Computed values

Compound; Symmetry; Functional; Remark; Result
PtAu; P-6m2; LDA; -; "cell volume 31.51 Å³; number of atoms in the cell 2; volume per atom 15.76 Å³"
CsMgAs; P4/nmm; r2SCAN; -; "volume of the conventional unit cell 186.6 Å³; number of atoms in the cell 6"
VSnSe4; P2/m; r2SCAN+D3(BJ); -; unit cell volume (Z = 1) 139.8 Å³
SiGe; Pmma; r2SCAN; -; "unit cell volume (4 atoms) 85.32 Å³; volume per atom 21.33 Å³"
TiAuZnAl; Pmmm; r2SCAN; -; cell volume V (Z = 1) 62.52 Å³
YTl; P4/mmm; r2SCAN; -; conventional cell volume (2 atoms) 53.76 Å³
HfSi3C2Ge2; P3m1; PBE; -; "unit cell volume 120.4 Å³; number of atoms in the cell 8"
PbGe2Se3; P-3m1; r2SCAN; -; conventional cell volume (6 atoms) 146.4 Å³
CaMn2PtO6; Cmmm; r2SCAN+U; -; "cell volume V 218.0 Å³; number of atoms in the cell 20; volume per atom 10.90 Å³"
Np3Si; I4/mmm; r2SCAN; -; "volume of the unit cell (Z = 4) 339.0 Å³; volume per atom 21.19 Å³"
GaTaO4; Imm2; HSE06; -; "unit cell volume 523.1 Å³; number of atoms in the cell 48"
ScBN2; P3m1; PET-OMat-S (machine-learned potential); -; "unit cell volume 41.32 Å³; number of atoms in the cell 4"
SeTe; C2/m; r2SCAN+D3(BJ); -; conventional cell volume (Z = 4) 241.1 Å³
Be2Hf; P6/mmm; r2SCAN; -; "cell volume V (3 atoms) 39.17 Å³; volume per atom 13.06 Å³"
LaCr3As3; P2_1/m; HSE06+D3; -; "conventional cell volume 259.4 Å³; number of formula units Z 2"
ScRhPtZn; F-43m; PBEsol; -; "unit cell volume (Z = 4) 239.2 Å³; volume per atom 14.95 Å³"
Sc5Ga3N8; Cmm2; PBEsol; -; "unit-cell volume 338.7 Å³; number of atoms in the cell 32"
Al4C2Si; R-3m; PBE; -; unit cell volume (hexagonal axes, Z = 3) 300.0 Å³
Ga2In3AlN6; Amm2; PBEsol; -; "volume of the unit cell 262.7 Å³; number of formula units Z 2"
monoclinic LaPO4; -; revPBE+D3; -; unit cell volume (24 atoms) 308.9 Å³
TiCu2Pd; P4/mmm; r2SCAN; -; "volume of the conventional unit cell 54.86 Å³; number of atoms in the cell 4"
NaYSn2Cl8; P2/m; r2SCAN+rVV10; -; volume of the conventional unit cell (12 atoms) 343.1 Å³
TaCoSi; Pnma; r2SCAN; -; "unit-cell volume 156.4 Å³; number of formula units Z 4"
Fe2Co3NiO8; R-3m; PBEsol; doubtful; conventional cell volume (hexagonal axes, 42 atoms) 396.1 Å³